First-principles data

| Compound | Symmetry | Theory | Plasma frequency [eV] | Rms Fermi velocity [×10⁵ m/s] | Resistivity times mean free path [×10⁻¹⁶ Ω m²] | Lowest plasma frequency [eV] | Highest plasma frequency [eV] | Resistivity times mean free path along best axis [×10⁻¹⁶ Ω m²] |
|---|---|---|---|---|---|---|---|---|
| Am4O3Br4 | Pmm2 | r2SCAN+rVV10 | 0.73 | 0.86 | 86.8 | 0.13 | 1.00 | 50.6 |
| orthorhombic Ag6Y5Ca | Cmmm | r2SCAN | 4.27 | 5.33 | 15.2 | 4.06 | 4.38 | 14.6 |